- Rb2NaCrCl6 (space group Fm-3m, cubic): r2SCAN+U+rVV10 highest Cl NQR frequency 11.7 MHz